First-principles data

Task: estimate the r2SCAN meta-GGA result for orthorhombic In2CuPt2Zr3Sb (Amm2, orthorhombic).
Answer: net moment 0.00 μB/formula unit

Q: What does r²SCAN+rVV10 give for trigonal InCr2As3 (P3m1, trigonal)?
A: The magnetic moment is 0.07 μB/formula unit.

Q: What does GGA-PBEsol give for hafnium tin carbide MAX phase?
A: The net moment per formula unit is 0.00 μB.

Q: What does GGA-PBE give for Ba2PtGa (Amm2)?
A: The net moment per formula unit is 0.00 μB.

Task: estimate the GGA-PBEsol result for Ruddlesden-Popper Fe2Sr3O6 (I4/mmm, tetragonal) (remark: not the ground state).
Answer: net magnetic moment 8.35 μB per formula unit

Task: estimate the r²SCAN+U result for rhombohedral manganese tribromide (R-3c, rhombohedral).
Answer: total spin moment 4.0 μB per formula unit

Q: What does GGA-PBEsol give for CsTi3Bi5 (P6/mmm)?
A: The net moment per formula unit is 0.00 μB.

Task: estimate the GGA-PBE result for tetragonal MnLaBaH6 (P4/nmm, tetragonal).
Answer: magnetic moment 0.00 μB per formula unit

Task: estimate the r2SCAN meta-GGA result for Na5PbSb (P4/mmm).
Answer: magnetic moment 0.00 μB per formula unit

Q: What does rVV10 give for rhombohedral PdMnTe2 (R3m, rhombohedral)?
A: The magnetic moment is 3.55 μB/formula unit.

Q: What does r2SCAN meta-GGA give for Co2Zn2In2O7 (P63/mmc)?
A: The magnetic moment is 0.00 μB/formula unit.

Q: What does GGA-PBE give for hexagonal Ru3Co3SrAs4 (P-6m2, hexagonal)?
A: The net magnetic moment is 0.00 μB/formula unit.

Q: What does r2SCAN meta-GGA give for KAgPO4 (Pna21)?
A: The magnetic moment is 0.00 μB per formula unit.

Q: What does r²SCAN+U give for NaCaMnO4 (Pnma)?
A: The total magnetic moment per formula unit is 0.00 μB.

Task: estimate the r²SCAN+rVV10 result for monoclinic CoSi3P3 (P21, monoclinic).
Answer: magnetic moment per formula unit 0.00 μB

Task: estimate the HSE06 hybrid DFT result for triclinic SnZnCu2Te3Se (P1, triclinic).
Answer: net moment per formula unit 0.00 μB

Task: estimate the r²SCAN+rVV10 result for rhombohedral ReHfCsN4 (R-3m, rhombohedral).
Answer: total magnetic moment 0.00 μB per formula unit

Task: estimate the r2SCAN meta-GGA result for orthorhombic WDyB4 (Pbam, orthorhombic) (remark: 4f moments left out).
Answer: total magnetic moment 0.00 μB/formula unit

Task: estimate the r²SCAN+SOC result for tetragonal NiCoHfSi2 (I-4m2, tetragonal) (remark: other calculations of this phase find no net moment).
Answer: magnetic moment 1.20 μB per formula unit

Task: estimate the r²SCAN+rVV10 result for hexagonal Zr4Sc2O8Se2S (P63/mmc, hexagonal).
Answer: magnetic moment 0.00 μB/formula unit

Q: What does r²SCAN+rVV10 give for orthorhombic Ta3BN (Pnma, orthorhombic)?
A: The magnetic moment is 0.00 μB per formula unit.

Q: What does r2SCAN meta-GGA give for orthorhombic GaZnPt (Pnma, orthorhombic)?
A: The magnetic moment is 0.00 μB/formula unit.

Task: estimate the HSE06 hybrid DFT result for alpha-copper(II) pyrovanadate.
Answer: magnetic moment 0.00 μB/formula unit

Q: What does DFT-LDA give for hexagonal ReMoS4 (P-6m2, hexagonal)?
A: The net magnetic moment per formula unit is 0.00 μB.